{"formula": "vasilite (Pd16S7)", "case": "(1 1 1)-oriented surface, terminated by S over 3 Pd", "xc": "r2SCAN", "work function φ [eV]": 5.4}